First-principles data

Formula	Space group	Theory	Density [g/cm^3]	Decomposition energy (negative if stable) [meV atom⁻¹]	Cohesion energy [eV/atom]
orthorhombic ScSbO4	Cmmm	r2SCAN meta-GGA	5.38	-83	5.54